DFT results

cobalt tellurite (Pnma) | N12 (remark: not the ground state) | magnetic moment 3.00 μB per formula unit
B2AsP (P-42c) | DFT-HSE06 | magnetic moment 0.00 μB per formula unit
BiCeLi3As (C2/m) | PBEsol+SOC (remark: another spin order may be lower) | magnetic moment 0.91 μB per formula unit
Ni5LaH6 (P3m1) | DFT-r2SCAN (remark: the magnetic order is undecided) | magnetic moment 0.87 μB per formula unit
FeCo (P2_1/m) | DFT-r2SCAN | magnetic moment 4.60 μB per formula unit
ThTe2Se (Cmcm) | r2SCAN+rVV10 | magnetic moment 0.00 μB per formula unit
Fe2RuSr3O9 (P-3m1) | DFT-PBEsol | magnetic moment 9.51 μB per formula unit
CoPdCaAs2 (P-4m2) | DFT-PBE | magnetic moment 0.00 μB per formula unit
GaFe2 (Cmmm) | DFT-PBEsol | magnetic moment 0.00 μB per formula unit
Cr5RbS8 (C2/m) | DFT-HSE06 (remark: other calculations of this phase find no net moment) | magnetic moment 15.00 μB per formula unit
CuFe2Se4 (C2/m) | DFT-r2SCAN (remark: another spin order may be lower) | magnetic moment 5.56 μB per formula unit
Th2ZrPt3Sn3 (P3m1) | DFT-r2SCAN | magnetic moment 0.00 μB per formula unit